Simulation summary

EuGe2-type strontium digermanide | GGA-PBEsol | ρ(300 K) for 8 nm × 8 nm wire: 89.2 μΩ cm